[r²SCAN+U] MgAl2O4 spinel (Fd-3m): G-modulus = 107 GPa, E = 272 GPa [observed: shear modulus 109 GPa (spinel), Young's modulus 280 GPa (spinel, approximate, transparent ceramic)]
[DFT-r2SCAN] Ni6SiSb (P4/mmm): G-modulus = 91.0 GPa, E = 238 GPa, transverse contraction ratio = 0.31, ρ = 9.07 g/cm³, bulk modulus B = 209 GPa, universal elastic anisotropy index = 0.15